Simulation summary

Within HSE06, Lu2C3N6 [R-3c] (+1.6% uniaxial strain along [1-100], other dimensions held) is found to have a calculated band gap of 5.4 eV.